{"compound": "Nb3B2", "space_group": "#127", "system": "Zr in dilute solid solution", "method": "DFT (r2SCAN)", "ΔH_sol(Zr on Nb site) [eV]": 0.28, "E_sol(Zr_Nb) at the solubility limit [eV]": 0.31, "ΔV per Zr-for-Nb substitution [Å3]": 3.4}